| compound | space group | theory | result |
|---|---|---|---|
| SrAu2Ga | Pnma | r2SCAN | states at the Fermi level per eV per atom of its element (Sr 4d) 0.25; states at the Fermi level per eV per atom of its element (Au 5d) 0.043; states at the Fermi level per eV per atom of its element (Ga 4s) 0.027; states at the Fermi level per eV per atom of its element (Ga 4p) 0.34 |
| BaScIn | No. 129 | r2SCAN | states at the Fermi level per eV per atom of its element (Ba 5d) 0.019; states at the Fermi level per eV per atom of its element (Sc 3d) 0.035; states at the Fermi level per eV per atom of its element (In 5s) 0.00; states at the Fermi level per eV per atom of its element (In 5p) 0.084 |
| HfZrCS | No. 186 | r2SCAN | states at the Fermi level per eV per atom of its element (Hf 5d) 0.23; states at the Fermi level per eV per atom of its element (Zr 4d) 0.31; states at the Fermi level per eV per atom of its element (C 2p) 0.029; states at the Fermi level per eV per atom of its element (S 3p) 0.028 |
| VMnNi2 | No. 123 | r2SCAN | states at the Fermi level per eV per atom of its element (V 3d) 0.68; states at the Fermi level per eV per atom of its element (Mn 3d) 0.18; states at the Fermi level per eV per atom of its element (Ni 3d) 0.26 |
| ScAu5 | Cmmm | r2SCAN | states at the Fermi level per eV per atom of its element (Sc 3d) 0.67; states at the Fermi level per eV per atom of its element (Au 5d) 0.086 |
| Sc3Cu9Ga2 | Immm | r2SCAN | states at the Fermi level per eV per atom of its element (Sc 3d) 0.90; states at the Fermi level per eV per atom of its element (Cu 3d) 0.10; states at the Fermi level per eV per atom of its element (Ga 4s) 0.037; states at the Fermi level per eV per atom of its element (Ga 4p) 0.52 |
| Ba2Rh3IrSn4 | No. 115 | r2SCAN | states at the Fermi level per eV per atom of its element (Ba 5d) 0.48; states at the Fermi level per eV per atom of its element (Rh 4d) 0.63; states at the Fermi level per eV per atom of its element (Ir 5d) 0.49; states at the Fermi level per eV per atom of its element (Sn 5s) 0.051; states at the Fermi level per eV per atom of its element (Sn 5p) 0.51 |
| Y4Al2P | No. 12 | r2SCAN | states at the Fermi level per eV per atom of its element (Y 4d) 0.87; states at the Fermi level per eV per atom of its element (Al 3p) 0.36; states at the Fermi level per eV per atom of its element (P 3p) 0.069 |
| Y2VZnN | P4/mmm | r2SCAN | states at the Fermi level per eV per atom of its element (Y 4d) 0.41; states at the Fermi level per eV per atom of its element (V 3d) 0.33; states at the Fermi level per eV per atom of its element (Zn 3d) 0.011; states at the Fermi level per eV per atom of its element (N 2p) 0.023 |
| La2Ir2Si2B | No. 12 | r2SCAN | states at the Fermi level per eV per atom of its element (La 5d) 0.46; states at the Fermi level per eV per atom of its element (La 4f) 0.082; states at the Fermi level per eV per atom of its element (Ir 5d) 0.31; states at the Fermi level per eV per atom of its element (Si 3p) 0.22; states at the Fermi level per eV per atom of its element (B 2p) 0.13 |
| YAu2Al2 | No. 129 | r2SCAN | states at the Fermi level per eV per atom of its element (Y 4d) 0.82; states at the Fermi level per eV per atom of its element (Au 5d) 0.089; states at the Fermi level per eV per atom of its element (Al 3p) 0.36 |
| VPd9Ga2 | No. 123 | r2SCAN | states at the Fermi level per eV per atom of its element (V 3d) 1.62; states at the Fermi level per eV per atom of its element (Pd 4d) 0.63; states at the Fermi level per eV per atom of its element (Ga 4s) 0.091; states at the Fermi level per eV per atom of its element (Ga 4p) 0.098 |
| SrIrIn4 | No. 63 | r2SCAN | states at the Fermi level per eV per atom of its element (Sr 4d) 0.41; states at the Fermi level per eV per atom of its element (Ir 5d) 0.46; states at the Fermi level per eV per atom of its element (In 5s) 0.052; states at the Fermi level per eV per atom of its element (In 5p) 0.34 |
| Ti3Ir2Cu | No. 65 | r2SCAN | states at the Fermi level per eV per atom of its element (Ti 3d) 0.70; states at the Fermi level per eV per atom of its element (Ir 5d) 0.26; states at the Fermi level per eV per atom of its element (Cu 3d) 0.049 |
| SrMg2GaGe | I4mm | r2SCAN | states at the Fermi level per eV per atom of its element (Sr 4d) 0.26; states at the Fermi level per eV per atom of its element (Ga 4s) 0.024; states at the Fermi level per eV per atom of its element (Ga 4p) 0.60; states at the Fermi level per eV per atom of its element (Ge 4s) 0.018; states at the Fermi level per eV per atom of its element (Ge 4p) 0.20 |
| NiIn3 | Cmcm | r2SCAN | states at the Fermi level per eV per atom of its element (Ni 3d) 0.35; states at the Fermi level per eV per atom of its element (In 5s) 0.077; states at the Fermi level per eV per atom of its element (In 5p) 0.20 |
| YTi | No. 57 | r2SCAN | states at the Fermi level per eV per atom of its element (Y 4d) 0.15; states at the Fermi level per eV per atom of its element (Ti 3d) 0.17 |
| La2FeCo3 | Cmcm | r2SCAN | states at the Fermi level per eV per atom of its element (La 5d) 0.39; states at the Fermi level per eV per atom of its element (La 4f) 0.083; states at the Fermi level per eV per atom of its element (Co 3d) 0.63; states at the Fermi level per eV per atom of its element (Fe 3d) 0.49 |
| Sr2CuAl7 | No. 115 | r2SCAN | states at the Fermi level per eV per atom of its element (Sr 4d) 0.30; states at the Fermi level per eV per atom of its element (Cu 3d) 0.091; states at the Fermi level per eV per atom of its element (Al 3p) 0.22 |
| Ti3Ni2Si4 | No. 12 | r2SCAN | states at the Fermi level per eV per atom of its element (Ti 3d) 0.90; states at the Fermi level per eV per atom of its element (Ni 3d) 0.29; states at the Fermi level per eV per atom of its element (Si 3p) 0.091 |
| Zr6AgC4 | No. 63 | r2SCAN | states at the Fermi level per eV per atom of its element (Zr 4d) 0.52; states at the Fermi level per eV per atom of its element (Ag 4d) 0.098; states at the Fermi level per eV per atom of its element (C 2p) 0.094 |
| NbAu8Al2 | No. 12 | r2SCAN | states at the Fermi level per eV per atom of its element (Nb 4d) 1.40; states at the Fermi level per eV per atom of its element (Au 5d) 0.10; states at the Fermi level per eV per atom of its element (Al 3p) 0.32 |
| YAm5N6 | No. 12 | r2SCAN | states at the Fermi level per eV per atom of its element (Y 4d) 0.18; states at the Fermi level per eV per atom of its element (Am 6d) 0.18; states at the Fermi level per eV per atom of its element (Am 5f) 1.55; states at the Fermi level per eV per atom of its element (N 2p) 0.15 |
| Rh2Zn | No. 12 | r2SCAN | states at the Fermi level per eV per atom of its element (Rh 4d) 1.23; states at the Fermi level per eV per atom of its element (Zn 3d) 0.021 |